{"formula": "MnThSe3", "sg": "Cmcm", "xc": "DFT-r2SCAN", "electron DOS effective mass [m0]": 1.2, "300 K effective density of conduction-band states NC [cm^-3]": 3.4e+19, "gap to the next-higher conduction band in the same spin channel [eV]": 0.41, "effective mass of holes [m0]": 0.50, "density of states effective mass of holes [m0]": 0.61, "effective DOS Nv (T = 300 K) [cm^-3]": 1.2e+19}
{"formula": "Li3Cu4NiO8", "sg": "C2/m", "xc": "r2SCAN+U", "net magnetic moment μ [Bohr magnetons per atom]": 0.00}
{"formula": "BiSb2Sr2", "sg": "Immm, #71", "xc": "r2SCAN+rVV10", "unscreened plasma energy of the conduction electrons [eV]": 4.36, "lowest of the three principal unscreened plasma energies [eV]": 1.14, "lowest-energy plasmon [eV]": 11.47, "solar absorptance αs (opaque) [%]": 53, "spectral extent of optical hyperbolicity [eV]": 0.51}
{"formula": "La2Mg17Ru4", "sg": "I-42m", "xc": "DFT-r2SCAN", "DOS at the Fermi level [per eV per atom]": 0.49}
{"formula": "GaIn7P8", "sg": "F-43m, #216", "xc": "r2SCAN + spin-orbit coupling", "r2SCAN band gap with spin-orbit coupling [eV]": 1.02}
{"formula": "Fm-3m Cu(100) on Pa-3 FeS2(100)", "xc": "r2SCAN+rVV10", "remark": "this method failed a lab check: work of separation", "work of separation (WoS) [J m⁻²]": 1.76}
{"formula": "CaMgSr4", "sg": "C2/c, #15", "xc": "DFT-r2SCAN", "plasma energy [eV]": 1.98, "Fermi-surface rms average of vF [×10⁵ m/s]": 2.62, "resistivity–mean free path product (ρλ) [×10⁻¹⁶ Ω m²]": 35.8, "minimum unscreened plasma frequency [eV]": 1.64, "max. plasma freq. [eV]": 2.36, "resistivity–mean free path product along the best axis [×10⁻¹⁶ Ω m²]": 26.1}
{"formula": "Cl2F6O2Sb", "sg": "P-1, #2", "xc": "r2SCAN+rVV10 shifted to the HSE06 gap", "theoretical absorption onset relative to the band gap [eV]": 0.06, "energy at which direct absorption first reaches 10 per micrometre [eV]": 3.04, "direct absorption coefficient at 589 nm [per μm]": 0.26, "theoretical maximum power conversion efficiency of a 0.5 μm thick solar cell from direct absorption [%]": 6.8}
{"formula": "Hg3MgTe4", "sg": "P-43m, #215", "case": "antisite magnesium on the mercury sublattice, growth conditions most conducive to defect formation", "xc": "r2SCAN+rVV10 with HSE06 band edges", "formation energy (charge 0, Fermi level at VBM) [eV]": 0.03}
{"formula": "C11H19NO4", "sg": "P1, #1", "xc": "DFT-HSE06", "theoretical E_gap [eV]": 6.19}
{"formula": "HfPd6Al5", "sg": "Immm", "xc": "DFT-r2SCAN", "G-modulus [GPa]": 48.7, "elastic modulus (E) [GPa]": 133, "transverse contraction ratio": 0.37, "density [g/cm3]": 8.81, "bulk modulus (K) [GPa]": 168, "universal anisotropy index A^U": 1.8}
{"formula": "Hf2S7SeZr2", "sg": "Cm, #8", "xc": "SG4", "average volume per atom [Å³/atom]": 22.6}
{"formula": "Y4ThN5", "sg": "C2/m", "xc": "DFT-r2SCAN", "theoretical E_gap [eV]": 0.00}
{"formula": "α-BeO4S", "xc": "r2SCAN0", "a-axis lattice constant [Å]": 4.493, "c-axis length [Å]": 6.877, "lab value": "a = 4.493, c = 6.894 Å (tetragonal)"}
{"formula": "Ni2BeB3", "sg": "Cmcm", "xc": "DFT-r2SCAN", "bulk modulus K [GPa]": 227}
{"formula": "Mn2Ni9Sb", "sg": "P4/mmm", "xc": "DFT-r2SCAN", "saturation magnetisation μ_0M_s [T]": 1.00, "spin polarization ratio at the Fermi level [%]": -25}